| Formula | Space group | Case | Theory | Result |
|---|---|---|---|---|
| tantalum ruthenium arsenide TaRuAs | No. 216 | - | r2SCAN meta-GGA | atomic volume 17 Å³ per atom |
| Rh-Pt-Sn compound RhPt$_2$Sn | No. 123 | -2.4% axial strain in the [110] direction | optB88-vdW | DOS within ~0.2 eV of E$_F$ 0.686 states/eV per atom; mean Fermi speed 2.961 10⁵ m/s |
| Gd4PdO7 | C2/m | - | r2SCAN meta-GGA | magnetic moment 2.3 μB/atom |
| Ta-Cu-Be compound Ta$_6$Cu$_8$Be$_{15}$ | No. 225 | (1 0 0)-oriented surface | r2SCAN meta-GGA | γ$_{surf}$ 2.8 J/m² |
| tantalum iridium sulfide Ta$_2$IrS$_6$ | No. 12 | - | r²SCAN+rVV10 | electric field gradient V$_{zz}$ at Ta -9.13 ×10²¹ V/m²; asymmetry parameter η of the Ta EFG tensor 0.49; modulus of the tantalum nuclear quadrupole coupling e²Qq/h 700 MHz; highest nuclear quadrupole resonance frequency of tantalum 146 MHz |
| TlInS2 | R-3m | - | HSE06+SOC | σ/τ at zero doping and T = 600 K 9e-05 ×10¹⁸ per Ω m s; σ/τ at zero doping and T = 900 K 0.0077 ×10¹⁸ per Ω m s |
| iron nickel telluride FeNi$_2$Te$_4$ | No. 12 | ε$_{biax}$ = +1% in the (001) plane | rMS-RPBEl | DOS within ~0.2 eV of E$_F$ 0.698 states/eV per atom |
| ZrNbGe$_2$Sb$_2$ | No. 99 | - | HISS | DOS within ~0.2 eV of E$_F$ 0.213 states/eV per atom |